compound; symmetry; system; theory; surface energy γ [J/m^2]
spinel ZnFe2O4; Fd-3m; (110) surface, ending in half a plane of O over half a plane of Fe, half a plane of O and ZnFeO2; r2SCAN+U; 1.55